{"formula": "CaPO₃F·2H₂O", "sg": "P1̄, #2", "xc": "HSE06+D3", "enthalpy of formation [eV atom⁻¹]": -2.06}